DFT results

r2SCAN and r2SCAN+rVV10 gives cubic In7AlP8 (indium aluminum phosphide) [F-43m] a largest Pockels coefficient of 2.34 pm/V, a largest n3r of 65.2 pm/V, a largest n3r over the permittivity along the field of 5.43 pm/V and a refractive index of 3.034.
DFT (PBEsol) gives monoclinic CdInGaSe2Te2 [C2] (under an applied pressure of 1 GPa) (remark: doubtful) a static permittivity of 12.4.